DFT results

tetragonal K<sub>2</sub>MgGeSe<sub>4</sub> in I-42m by MS-B86bl → cell volume (16 atoms) 469.9 Å³
tetragonal Cd<sub>2</sub>ZnTe<sub>3</sub> in I-4m2 by MACE-MPA-0 (machine-learned potential) → unit cell volume 412.0 Å³, number of formula units Z 2, volume per atom 34.34 Å³
orthorhombic NiTi<sub>2</sub>O<sub>5</sub> in Cmcm by HSE06 → unit cell volume 358.7 Å³, number of atoms in the cell 32, volume per atom 11.21 Å³
monoclinic Sr<sub>3</sub>Lu<sub>2</sub>O<sub>2</sub>F<sub>8</sub> in C2/m by r2SCAN → unit-cell volume 435.9 Å³, number of atoms in the cell 30, volume per atom 14.53 Å³
KLaTiNbO6 in F-43m by PET-OMAD-S (machine-learned potential) → conventional cell volume 495.6 Å³, number of atoms in the cell 40
IrCu11 in C2/m by r2SCAN → unit cell volume (Z = 2) 281.7 Å³
rhombohedral Co<sub>4</sub>Ge in R-3m by r2SCAN → unit-cell volume (hexagonal axes, Z = 3) 170.1 Å³
monoclinic Ba<sub>3</sub>CuNb<sub>2</sub>O<sub>9</sub> in C2/m by r2SCAN → unit-cell volume (Z = 2) 411.6 Å³
rock-salt VN in Fm-3m by PBE → volume of the unit cell (8 atoms) 69.76 Å³
rhombohedral NaTaO<sub>3</sub> in R3c by PBEsol → unit cell volume (hexagonal axes) 355.7 Å³, number of formula units Z 6, volume per atom 11.86 Å³
MgCd3Ge8 in R-3m by r2SCAN → unit-cell volume (hexagonal axes) 796.2 Å³, number of formula units Z 3
tetragonal Pb<sub>8</sub>SnSiGe<sub>2</sub> in I4/mmm by SevenNet-l3i5 (machine-learned potential) → unit cell volume 759.5 Å³, number of formula units Z 2
tetragonal Ga<sub>2</sub>SiSe in I-42d by PBEsol → unit cell volume (16 atoms) 373.1 Å³
Ta2NbSbO10 in Pmm2 by PBEsol → unit cell volume 173.6 Å³, number of atoms in the cell 14
Ge2SSe in P21/m by vdW-DF-cx → volume of the unit cell 178.8 Å³, number of atoms in the cell 8, volume per atom 22.35 Å³
TaRh6Zn5 in Cmmm by r2SCAN → conventional cell volume (Z = 2) 328.6 Å³, volume per atom 13.69 Å³